{"formula": "CoSnGe", "sg": "F-43m, no. 216", "xc": "MS0", "cell volume V [Å³]": 201.1, "number of atoms in the cell": 12, "volume per atom [Å³]": 16.76}
{"formula": "MgGeN2 (magnesium germanium nitride)", "sg": "P6_3/mmc, no. 194", "xc": "hybrid DFT (HSE06)", "cell volume V (Z = 2) [Å³]": 111.6, "volume per atom [Å³]": 13.95}
{"formula": "NaMnO4 (sodium manganate(VII))", "sg": "I4_1/a, no. 88", "xc": "DFT (PBE)", "cell volume V [Å³]": 337.0, "number of atoms in the cell": 24}
{"formula": "InCd", "sg": "P-6m2, no. 187", "xc": "DFT (LDA)", "cell volume V [Å³]": 45.96, "number of formula units Z": 1}
{"formula": "CuMo3", "sg": "Pm-3n, no. 223", "xc": "EAM (force field)", "cell volume V [Å³]": 123.9, "number of formula units Z": 2}
{"formula": "CaRbBr2I", "sg": "Pmma, no. 51", "xc": "MACE-MPA-0 (machine-learned potential)", "cell volume V (10 atoms) [Å³]": 409.4}
{"formula": "Co4EuP3", "sg": "P4/mmm, no. 123", "xc": "SevenNet-0 (machine-learned potential)", "cell volume V (8 atoms) [Å³]": 114.2}
{"formula": "C19H18N2", "sg": "P-1", "xc": "r2SCAN+rVV10", "cell volume V [Å³]": 712.1, "number of atoms in the cell": 78, "volume per atom [Å³]": 9.130}
{"formula": "AgCuCs4As2", "sg": "C2/m, no. 12", "xc": "DFT (PBEsol)", "cell volume V (Z = 2) [Å³]": 548.7}
{"formula": "NaGeP", "sg": "P6_3mc, no. 186", "xc": "PET-OMAD-S (machine-learned potential)", "cell volume V (6 atoms) [Å³]": 128.1}
{"formula": "LaScO3 (lanthanum scandium oxide)", "sg": "P3m1, no. 156", "xc": "DFT (PBE)", "cell volume V [Å³]": 70.89, "number of atoms in the cell": 5}
{"formula": "MnCo4Se4", "sg": "P-42m, no. 111", "xc": "DFT (r2SCAN)", "cell volume V (9 atoms) [Å³]": 174.6}
{"formula": "TiOF2 (titanyl fluoride)", "sg": "P4/mmm, no. 123", "xc": "DFT (r2SCAN)", "cell volume V [Å³]": 56.11, "number of atoms in the cell": 4, "volume per atom [Å³]": 14.03}
{"formula": "BiCuTe3", "sg": "Cmc2_1, no. 36", "xc": "DFT (PBEsol)", "cell volume V (20 atoms) [Å³]": 626.2}
{"formula": "InLuSe2", "sg": "R3m, no. 160", "xc": "PET-OMAD-S (machine-learned potential)", "cell volume V (hexagonal axes) [Å³]": 313.3, "number of atoms in the cell": 12, "volume per atom [Å³]": 26.11}
{"formula": "VRu16Ba7O48", "sg": "P31m, no. 157", "xc": "DFT (r2SCAN)", "cell volume V [Å³]": 1071, "number of formula units Z": 1}
{"formula": "CuRu", "sg": "C2/m, no. 12", "xc": "MACE-MPA-0 (machine-learned potential)", "cell volume V (Z = 4) [Å³]": 104.0}
{"formula": "PbCo2Sc", "sg": "Fm-3m, no. 225", "xc": "HSE03", "remark": "doubtful", "cell volume V (16 atoms) [Å³]": 274.8}
{"formula": "Ga3AsP2", "sg": "Cc, no. 9", "xc": "r2SCAN+rVV10", "cell volume V (24 atoms) [Å³]": 500.2, "volume per atom [Å³]": 20.84}
{"formula": "GeSi7", "sg": "Amm2, no. 38", "xc": "DFT (PBEsol)", "cell volume V [Å³]": 325.7, "number of formula units Z": 2}
{"formula": "HgAsAlSeTe3", "sg": "P1, no. 1", "xc": "mBEEF", "cell volume V [Å³]": 236.2, "number of atoms in the cell": 7, "volume per atom [Å³]": 33.75}
{"formula": "SiGe", "sg": "Pm, no. 6", "xc": "GFN1-xTB (tight binding)", "cell volume V [Å³]": 369.9, "number of atoms in the cell": 16}
{"formula": "NiFeBa3O6", "sg": "R-3c, no. 167", "xc": "PBE+U", "cell volume V (hexagonal axes, Z = 6) [Å³]": 996.6, "volume per atom [Å³]": 15.10}
{"formula": "AlCuCo2", "sg": "P4/mmm, no. 123", "xc": "DFT (PBEsol)", "cell volume V [Å³]": 44.24, "number of formula units Z": 1, "volume per atom [Å³]": 11.06}
{"formula": "Zr3NbC4", "sg": "R-3m", "xc": "DFT (r2SCAN)", "cell volume V (hexagonal axes) [Å³]": 301.7, "number of formula units Z": 3}
{"formula": "K3BiF6", "sg": "Fm-3m", "xc": "DFT (r2SCAN)", "cell volume V [Å³]": 842.4, "number of formula units Z": 4}
{"formula": "SnSb6", "sg": "R-3m, no. 166", "xc": "r2SCAN+rVV10", "cell volume V (hexagonal axes) [Å³]": 604.8, "number of formula units Z": 3}
{"formula": "Hf2TiO6", "sg": "P-3m1", "xc": "SevenNet-0 (machine-learned potential)", "cell volume V [Å³]": 93.69, "number of formula units Z": 1, "volume per atom [Å³]": 10.41}
{"formula": "Cu5Pt6Ti", "sg": "Cmmm, no. 65", "xc": "DFT (r2SCAN)", "cell volume V (Z = 2) [Å³]": 329.3, "volume per atom [Å³]": 13.72}
{"formula": "ErLuCl6", "sg": "C2/c", "xc": "r2SCAN+rVV10", "cell volume V (32 atoms) [Å³]": 933.8}
{"formula": "Zn2SnGeO6", "sg": "R3", "xc": "rigid-ion Morse (force field)", "cell volume V (hexagonal axes) [Å³]": 313.5, "number of formula units Z": 3}
{"formula": "Cu3Sn", "sg": "I4/mmm", "xc": "DFT (PBEsol)", "cell volume V [Å³]": 110.3, "number of formula units Z": 2, "volume per atom [Å³]": 13.78}